Computed values

| crystal | space group | system | theory | remark | result |
|---|---|---|---|---|---|
| CaMg$_3$ | P6$_3$/mmc | - | r²SCAN | - | Re(ε) at 633 nm -17; imaginary relative permittivity (2nk) at 633 nm 7.9 |
| InAl$_2$As$_3$ | Cc | $\mathrm{Al_{In}}$ center, in the growth environment that most promotes this defect | r2SCAN+rVV10 with HSE06 band edges | - | energy of formation for net charge 0 with the electron chemical potential at the VBM 0.07 eV |
| AgRhSe$_2$ | R$\bar{3}$m | - | r²SCAN | - | EFG tensor eigenvalue V$_{zz}$ for Ag -18.6 ×10²¹ V/m²; quadrupole asymmetry parameter for silver 0.00; EFG tensor eigenvalue V$_{zz}$ for Rh 5.18 ×10²¹ V/m²; quadrupole asymmetry parameter for rhodium 0.00; EFG tensor eigenvalue V$_{zz}$ for Se 4.77 ×10²¹ V/m²; quadrupole asymmetry parameter for selenium 0.00 |
| Sr$_2$Zn$_2$GeSi | P$\bar{6}$m2 | - | r²SCAN | - | absolute value of the nuclear quadrupole coupling constant of germanium 6.28 MHz; maximum germanium nuclear quadrupole resonance (NQR) frequency 1.05 MHz; EFG tensor eigenvalue V$_{zz}$ for Si -0.67 ×10²¹ V/m²; quadrupole asymmetry parameter for silicon 0.00 |
| Ca$_2$FeN$_2$ | C2/m | (001)-oriented surface, Ca termination above N, from the bulk band edges | HSE | - | E$_{vac}$ − E$_{CBM}$ 1.50 eV |
| BiMnSe$_2$Br | Pnma | - | r2SCAN+rVV10 | - | volume 25.5 Å³ per atom |
| SeO2 | Aea2 | - | DFT-LDA | doubtful | harmonic mean of the directional hole effective masses 1.635 m_e |
| AgMgGaTe$_3$ | Cm | p-type carriers | r2SCAN+SOC | The undoped crystal's own electrons and holes change the coefficient by 10 μV/K or more up to 10¹⁸ per cm³ at 600 K and up to 10¹⁹ at 900 K, and the second set's often at heavier doping and lower temperature too. Those values, of which some even have their sign reversed, hang on the gap, and on giving electrons and holes the same relaxation time. r2SCAN usually makes a gap too narrow. HSE06 gives these bands a gap of 0.97 eV | peak thermoelectric power factor per relaxation time at room temperature 11 ×10¹⁰ W/(m K² s); peak thermoelectric power factor per relaxation time at 600 K 21 ×10¹⁰ W/(m K² s); peak thermoelectric power factor per relaxation time at 900 K 30 ×10¹⁰ W/(m K² s) |
| CsSnBi | Cmc2$_1$ | (010)-oriented surface | r²SCAN | - | surface energy 0.21 J/m^2 |
| CrSnO$_2$ | P6$_3$/mmc | (11$\bar{2}$0)-plane biaxial strain: -0.75% | r²SCAN | - | wavenumber of the lowest-lying optical phonon at the Brillouin zone centre (negative if imaginary) 38.44 1/cm |
| NaYRuH$_6$ | F$\bar{4}$3m | $\mathrm{H_{i}}$ center | HSE | - | transition level ε(+/−) measured from the VBM 3.31 eV; transition level ε(+/−) measured down from the CBM 0.63 eV |
| AgAu$_2$F$_8$ | P2$_1$/c | - | r²SCAN | - | shear modulus μ 11.4 GPa; Young's modulus (Y) 29.5 GPa; Poisson's ratio (μ) 0.29; density ρ 6.84 g cm⁻³; bulk modulus of elasticity 22.3 GPa; universal elastic anisotropy index 1.0 |
| SnSe5 | C2/m | (40-1) surface, ending in Se over Se, Sn and Se, from the bulk band edges | HSE | - | VBM depth below vacuum 6.30 eV |
| Ni$_2$SnGe | P$\bar{6}$m2 | - | r²SCAN | - | L* 81; redness (a*) -6; CIELAB yellow-blue coordinate b* 9; colour coordinate C* (CIELAB) 11 |
| VPtAl$_2$ | P4/mmm | - | r²SCAN | - | bulk modulus K 160 GPa |
| Bi$_2$Te$_2$S(0001) covered by As$_2$Te$_3$(001) | - | - | r2SCAN+rVV10 | - | work of separation (WoS) 0.29 J/m^2; minimum atom–atom distance between film and substrate 3.41 Å |